First-principles data

cubic neodymium hexaboride (space group Pm-3m) was studied in r2SCAN-L, where its conventional cell volume (7 atoms) equals 70.35 Å³ and its volume per atom equals 10.05 Å³.
Within r2SCAN+D4, orthorhombic RhBi3 (space group Pnma) is found to have a conventional cell volume (16 atoms) of 433.4 Å³ and a volume per atom of 27.09 Å³.
triclinic Be2H2PO3(H2PO2)2(OH) (space group P1) was studied in PBE, where its unit-cell volume (20 atoms) equals 328.6 Å³.
trigonal LaMg2TaN4 (space group P3121) was studied in r²SCAN, where its volume of the conventional unit cell equals 352.1 Å³ and its number of atoms in the cell equals 24.
Within PET-OMat-S (machine-learned potential), FeNi2 (space group I4/mmm) is found to have a cell volume of 66.20 Å³ and a number of formula units Z of 2.
Within HSE06, tetragonal CuZnTiO4 (space group P4122) is found to have a unit-cell volume of 301.0 Å³ and a number of atoms in the cell of 28.
MnF2 (space group P63mc) was studied in r2SCAN+U, where its volume of the conventional unit cell equals 75.06 Å³, its number of atoms in the cell equals 6 and its volume per atom equals 12.51 Å³.
Within SevenNet-l3i5 (machine-learned potential), AuPt (space group P4/mmm) is found to have a cell volume of 33.48 Å³ and a number of atoms in the cell of 2.
Within MACE-MPA-0 (machine-learned potential), hexagonal Zr2InB (space group P63/mmc) is found to have a cell volume V of 154.3 Å³, a number of formula units Z of 2 and a volume per atom of 19.29 Å³.
orthorhombic BiAmRu2O7 (space group Imma) was studied in r²SCAN, where its volume of the conventional unit cell equals 549.6 Å³ and its number of atoms in the cell equals 44.
Within r²SCAN, tetragonal Pt2CuAl (space group P4/mmm) is found to have a unit cell volume (4 atoms) of 55.06 Å³.
Within HSE06, cubic Cs2TlSbCl6 (space group Fm-3m) is found to have a unit cell volume (40 atoms) of 1490 Å³.
monoclinic Sc5MoN6 (space group C2/m) was studied in PBEsol, where its unit-cell volume (24 atoms) equals 257.2 Å³.
Within r²SCAN, trigonal PtGa2Te4 (space group P-3m1) is found to have a unit cell volume of 216.1 Å³ and a number of formula units Z of 1.
Within r²SCAN, monoclinic Fe2Hf3Si4 (space group C2/m) is found to have a unit cell volume (Z = 2) of 267.6 Å³.
Within SevenNet-l3i5 (machine-learned potential), rhombohedral ordered Sn0.5Ge0.5Te (space group R3m) is found to have a unit-cell volume (hexagonal axes, 24 atoms) of 735.6 Å³.
Cs2Ag2CrTe4 (space group C2/m) was studied in HSE12s, where its cell volume V equals 594.4 Å³, its number of atoms in the cell equals 18 and its volume per atom equals 33.02 Å³.
Ca2TiSiO6 (space group Fm-3m) was studied in r2SCAN+rVV10, where its conventional cell volume equals 404.8 Å³ and its number of formula units Z equals 4.
trigonal Y6MgSi2S14 (space group P3) was studied in r²SCAN, where its volume of the unit cell (Z = 1) equals 478.9 Å³.
orthorhombic Sm2NiB2C2 (space group Ibam) was studied in PBE, where its conventional cell volume (Z = 4) equals 411.9 Å³.
Within r²SCAN, Pd3PtAs8 (space group R-3) is found to have a volume of the unit cell (hexagonal axes) of 655.6 Å³ and a number of formula units Z of 3.
triclinic Cu16Zn7CrSn8Se24S8 (space group P1) was studied in r²SCAN, where its unit cell volume (Z = 1) equals 1426 Å³.
Within r²SCAN, trigonal FeIn4Si5 (space group P3m1) is found to have a unit cell volume of 1667 Å³ and a number of atoms in the cell of 80.
Within r2SCAN+rVV10, hexagonal arsenious oxide (space group P63/mmc) is found to have a cell volume of 724.0 Å³ and a number of formula units Z of 4.